Computed values

| Crystal | Symmetry | Functional | Energy spacing of the two uppermost valence bands [eV] |
|---|---|---|---|
| orthorhombic RbBa$_2$SbO$_5$ | Immm, No. 71 | r2SCAN meta-GGA | 0.09 |
| triclinic ordered K$_{0.5}$Li$_{0.5}$BiF$_4$ | P$\bar{1}$, No. 2 | r2SCAN meta-GGA | 0.09 |
| monoclinic potassium mercury tin oxide K2HgSnO4 | C2 | r2SCAN meta-GGA | 0.49 |
| orthorhombic RbCdInF$_6$ | Imma, No. 74 | r2SCAN meta-GGA | 0.51 |
| NaRhGeO4 | Imma | r2SCAN meta-GGA | 0.00 |
| Rb2K3InPb8 | R-3m | r2SCAN meta-GGA | 0.35 |
| monoclinic Sn$_2$SF$_2$ | C2/m, No. 12 | r2SCAN+rVV10 | 0.87 |
| monoclinic C$_7$H$_{10}$F$_6$O$_4$ | C2/c, No. 15 | r2SCAN+rVV10 | 0.00 |
| monoclinic Sr$_2$InTaO$_6$ | C2/m, No. 12 | r2SCAN meta-GGA | 0.00 |
| hexagonal Ba$_3$AsN | P6$_3$/mmc, No. 194 | r2SCAN+rVV10 | 0.14 |
| orthorhombic AlNbO$_4$ | Pbcn, No. 60 | r2SCAN meta-GGA | 0.00 |
| monoclinic NaCa$_2$LaSe$_4$ | P2/m, No. 10 | r2SCAN+rVV10 | 0.00 |
| Ca2Sb2O2Se3 | C2/m | r2SCAN meta-GGA | 1.99 |
| monoclinic FeS$_2$ | C2/m, No. 12 | r2SCAN meta-GGA | 0.32 |
| orthorhombic Na$_4$AgBr$_5$ | Immm, No. 71 | r2SCAN+rVV10 | 0.24 |
| monoclinic RbNaScCl$_5$ | C2/c, No. 15 | r2SCAN+rVV10 | 0.01 |
| triclinic C$_{24}$H$_{16}$Au$_2$N$_8$Pt | P$\bar{1}$, No. 2 | r2SCAN+rVV10 | 0.65 |
| rhombohedral Cs$_3$Sc$_3$SnS$_8$ | R$\bar{3}$m, No. 166 | r2SCAN+rVV10 | 0.00 |
| triclinic Ag$_9$AlS$_6$ | P1, No. 1 | r2SCAN meta-GGA | 0.00 |
| rhombohedral LaAg$_3$F$_{12}$ | R$\bar{3}$c, No. 167 | r2SCAN meta-GGA | 0.00 |
| LiTl2SbSe4 | I-4 | r2SCAN+rVV10 | 0.39 |
| trigonal CsSnAsBr$_6$ | P312, No. 149 | r2SCAN+rVV10 | 0.66 |
| trigonal RbDyGeBr$_6$ | P312, No. 149 | r2SCAN+rVV10 | 0.90 |
| tetragonal KGaPo$_2$ | I4/mcm, No. 140 | r2SCAN+rVV10 | 0.08 |